Simulation summary

| Crystal | Symmetry | Functional | Remark | Result |
|---|---|---|---|---|
| Ba2SrGa | #123 | PBEsol | - | conventional cell volume (4 atoms) 173.2 Å³ |
| Ca3BrCl5 | #38 | PBEsol | - | conventional cell volume (Z = 2) 425.8 Å³; volume per atom 23.66 Å³ |
| CrRh6Ru | #123 | PBEsol | - | conventional cell volume (8 atoms) 106.3 Å³ |
| Sr2ZnAl | #160 | rev-vdW-DF2 | - | conventional cell volume (hexagonal axes) 416.8 Å³; number of atoms in the cell 12 |
| K2AuCoO4 | #6 | r2SCAN | - | conventional cell volume (Z = 1) 146.3 Å³ |
| LaNi2B2 | C2/c | r2SCAN | - | conventional cell volume (Z = 4) 262.4 Å³ |
| HfPdCuIn | #44 | PET-OMAD-S (machine-learned potential) | - | conventional cell volume (8 atoms) 132.5 Å³; volume per atom 16.56 Å³ |
| Ca2IrNi3P4 | #115 | HSE06 | - | conventional cell volume 145.9 Å³; number of atoms in the cell 10 |
| cubic Laves phase LuAl2 | - | RPBE | - | conventional cell volume 476.9 Å³; number of atoms in the cell 24; volume per atom 19.87 Å³ |
| ordered GaSb0.75P0.25 | #215 | r²SCAN+rVV10 | - | conventional cell volume 209.3 Å³; number of atoms in the cell 8 |
| bixbyite Y2O3 | - | r2SCAN | - | conventional cell volume (80 atoms) 1195 Å³ |
| SrGeNb2O8 | #12 | r2SCAN | - | conventional cell volume 360.3 Å³; number of atoms in the cell 24 |
| MoNi | P4/nmm | HISS | - | conventional cell volume 51.30 Å³; number of formula units Z 2; volume per atom 12.83 Å³ |
| arsenopyrite-type FeAsTe | - | r2SCAN | - | conventional cell volume 215.0 Å³; number of formula units Z 4 |
| Cu2AsCl | P3m1 | SevenNet-l3i5 (machine-learned potential) | doubtful: it relaxed to a cell whose proportions differ from the given one's by over 8% | conventional cell volume 72.16 Å³; number of atoms in the cell 4 |
| LaGdUO6 | P21/m | r2SCAN | - | conventional cell volume 248.6 Å³; number of formula units Z 2; volume per atom 13.81 Å³ |
| Ca2TiTaO6 | #87 | PBE | - | conventional cell volume 241.6 Å³; number of atoms in the cell 20 |
| MoWRu2Co4 | #38 | PBEsol | - | conventional cell volume 193.8 Å³; number of formula units Z 2 |
| Ag2Ti2VO6(PO4) | #33 | r²SCAN+rVV10 | - | conventional cell volume (Z = 4) 840.3 Å³ |
| V3MoN4 | P-6m2 | PET-OMAD-S (machine-learned potential) | - | conventional cell volume 69.91 Å³; number of atoms in the cell 8 |
| Si2GeO6 | #5 | SevenNet-0 (machine-learned potential) | - | conventional cell volume (18 atoms) 246.7 Å³ |
| KBaPdTaO6 | #58 | r²SCAN+rVV10 | - | conventional cell volume 1054 Å³; number of formula units Z 8 |
| CaZnCoF6 | P-31c | r²SCAN+U | - | conventional cell volume 234.4 Å³; number of formula units Z 2 |
| Si | - | r2SCAN | - | conventional cell volume 161.4 Å³; number of atoms in the cell 8; volume per atom 20.17 Å³ |